DFT results

According to GGA-PBEsol, Be4CdZn3Se8 in P3m1 has a volume of 20.2 Å³ per atom.

At the r2SCAN+rVV10 level, Ba2Pd3InSb4 in P-4m2 shows a states at the Fermi level of 0.38 per eV per atom.

At the r²SCAN level, BaGa12O19 in P63mc (at 600 K) shows a lattice thermal conductivity of 2.1 W/(m K), an isotopically pure lattice thermal conductivity of 2.1 W/(m K), a lattice thermal conductivity in 100 nm grains of 1.9 W/(m K), a lattice thermal diffusivity of 0.58 mm²/s, an isochoric heat capacity of 3.63 MJ/(m³ K) and a heat capacity weighted anharmonic linewidth percent of frequency of 4.8.

At the r²SCAN level, the Ag/CdSe(000-1) interface shows an interface energy of 0.552 J/m².

According to r2SCAN+rVV10, a HfW2(110) (Fd-3m)/BaSiN2(010) (Cmce) stack has a shortest distance across of 2.23 Å and an interface dipole of 5.04 eV.

According to r²SCAN, Hf2AgZn16 in R3m has a formation energy of -0.13 eV per atom.

At the r²SCAN level, YPtCuAl2 in I4mm shows a mean Bader charge (Y) of 1.80 e, a mean Bader charge (Pt) of -3.02 e, a mean Bader charge (Cu) of -1.95 e and a mean Bader charge (Al) of 1.59 e.

According to r²SCAN, TaNi in R-3m has a root-mean-square Fermi velocity of 1.49 10⁵ m/s, a plasma frequency along a of 1.99 eV, a plasma frequency along b of 1.99 eV and a plasma frequency along c of 1.52 eV.

At the r2SCAN+rVV10 level, NaAlTeS in Cc shows a distance to the next valence band of 0.18 eV.

According to r²SCAN, Sc4Pd2ZnIn in R-3m has a colour CIELAB (L*) of 65, a colour CIELAB (a*) of 1, a colour CIELAB (b*) of -1 and a colour CIELAB (C*) of 2.

According to r2SCAN+rVV10, C14H13N3O in P2_1 has an electrons per atom (filled shells, C 2p) of 2.8, a band centre from the valence band top (filled shells, C 2p) of -4.96 eV, an electrons per atom (filled shells, H 1s) of 0.7, a band centre from the valence band top (filled shells, H 1s) of -5.58 eV, an electrons per atom (filled shells, O 2p) of 4.1 and a band centre from the valence band top (filled shells, O 2p) of -4.70 eV.

At the r²SCAN level, Sr3Rh2O6 in R-3c shows a shear modulus of 62.7 GPa, a Young's modulus of 161 GPa, a Poisson ratio of 0.29, a density of 6.34 g/cm³, a hydrostatic bulk modulus of 126 GPa and a universal anisotropy index of 0.42.